When Sc3Zr2TiN6 (C2/m) is calculated with r²SCAN, the elastic constant (C11) is 471 GPa, the elastic constant (C12) is 115 GPa, the elastic constant (C13) is 122 GPa, the elastic constant (C22) is 480 GPa, the elastic constant (C23) is 127 GPa and the elastic constant (C33) is 471 GPa.
When the (001) tetragonal GaIn9Ca2 surface (P4/mmm, #123) (top layer Ca, then In and, on the other side, top layer 2 In, then InGa) is calculated with r²SCAN, the mean surface energy is 0.48 J/m² and the mean tensile surface stress averaged over directions is 0.8 N/m.
We ran r²SCAN on V2Co3Zn2 (R-3m) and found that its formation energy is -0.05 eV per atom.
When CsRe(PO4)2 (P-3) is calculated with r²SCAN, the electrons per atom (filled shells, O 2p) is 5.0 and the band centre from the valence band top (filled shells, O 2p) is -4.51 eV.
We ran SevenNet-l3i5 (machine-learned potential) on trigonal Ta8SiC3 (P-3m1, #164) and found that its elastic constant C44 is 82.56 GPa, its highest zone-centre vibration of the computed cell is 634.6 cm⁻¹, its Poisson's ratio (Hill average) is 0.350, its longitudinal speed of sound in a polycrystal is 4.628 km/s, its transverse speed of sound in a polycrystal is 2.225 km/s and its elastic Debye temperature is 301.9 K.
When KCa(CO3)F (P-6m2) is calculated with r²SCAN, the largest longitudinal e is 0.27 C/m², the largest longitudinal d is 3.7 pC/N, the largest shear d is 7.4 pC/N, the size of hydrostatic d is 0.0 pC/N, the largest longitudinal g is 46.2 mV m/N and the largest thickness coupling k2 is 0.8 %.
When TiTa2Nb3N6 (P3m1) is calculated with r²SCAN, the density of states within about 0.4 eV of the Fermi level is 0.281 states/eV per atom.
When Ca4Hf4O11 (Pm) is calculated with r²SCAN, the hole mass (along b) is 0.44 m_e, the hole mass (at 38° from the normal to the bc plane) is 0.68 m_e and the hole mass (at 38° from c) is 1.3 m_e.
When a missing Sc atom (v_Sc) in hexagonal scandium oxysulphide (P6_3/mmc, #194) (Δμ at the growth limit of lowest defect ΔHf) is calculated with r2SCAN with HSE06 band edges, the formation energy with Fermi level in mid gap is 1.91 eV.
When rhombohedral In6NiMgBa2 (R-3m, #166) is calculated with r²SCAN, the states at the Fermi level per eV per atom of its element (Ba 5d) is 0.40, the states at the Fermi level per eV per atom of its element (Ni 3d) is 0.45, the states at the Fermi level per eV per atom of its element (In 5s) is 0.078 and the states at the Fermi level per eV per atom of its element (In 5p) is 0.33.
We ran HSE06+D3 on orthorhombic AuHS (Aem2, #39) and found that its volume is 18.6 Å³ per atom.
When HfZr2PtS8 (C2/m) is calculated with GGA-PBEsol, the formation energy is -1.22 eV per atom.